* La3MgPd2 in P4/mmm: DFT-r2SCAN N(E_F) 0.85 per eV per atom
* Ga5RhZr in P4/mmm: DFT-r2SCAN N(E_F) 0.31 per eV per atom
* LaNi8Sc3 in P3m1: DFT-r2SCAN N(E_F) 0.70 per eV per atom
* GaSn2Bi in R3m: r²SCAN+rVV10 N(E_F) 0.43 per eV per atom
* Hf2IrPd in Cmcm: DFT-r2SCAN N(E_F) 0.56 per eV per atom
* AlFe7ZnZr3 in R3m: DFT-r2SCAN N(E_F) 0.46 per eV per atom
* PtRhRuTi in Pmmm: DFT-r2SCAN N(E_F) 0.83 per eV per atom
* FeMo4V5 in P4/mmm: DFT-r2SCAN N(E_F) 0.55 per eV per atom
* As4Ni3PtY2 in P-4m2: DFT-r2SCAN N(E_F) 0.40 per eV per atom
* B4C4Hf7 in Immm: DFT-r2SCAN N(E_F) 0.15 per eV per atom
* Ir2PdSc3 in P4/mmm: DFT-r2SCAN N(E_F) 0.35 per eV per atom
* CaS6Sc4 in Cmcm: DFT-r2SCAN N(E_F) 0.38 per eV per atom
* Li3CmBi2 in P-3m1: DFT-r2SCAN N(E_F) 0.035 per eV per atom
* SiY2Zn3 in Pmm2: DFT-r2SCAN N(E_F) 0.53 per eV per atom
* IrPdSn2Sr in P4/nmm: DFT-r2SCAN N(E_F) 0.51 per eV per atom
* Bi2Rh2Sr in P21/m: DFT-r2SCAN N(E_F) 0.58 per eV per atom
* AlYZn11 in C2/m: DFT-r2SCAN N(E_F) 0.21 per eV per atom
* Ca2GaIr2Sn3 in Cm: DFT-r2SCAN N(E_F) 0.40 per eV per atom
* AlGaHf2Ni4 in P-3m1: DFT-r2SCAN N(E_F) 0.58 per eV per atom
* GaZn7 in Fm-3m: DFT-r2SCAN N(E_F) 0.31 per eV per atom
* Ti8Ga2C3N3 in P-3m1: DFT-r2SCAN N(E_F) 0.34 per eV per atom
* AsC2InSc4 in P-6m2: DFT-r2SCAN N(E_F) 0.33 per eV per atom
* Al3CrGe2Hf3 in P-62m: DFT-r2SCAN N(E_F) 0.68 per eV per atom
* ZrAu3Al2 in P63/mmc: DFT-r2SCAN N(E_F) 0.44 per eV per atom